Formula; Space group; Method; Adsorption energy of H by r2SCAN [eV]
(0001) rhombohedral BY surface; R3̄m, No. 166; r²SCAN; -1.07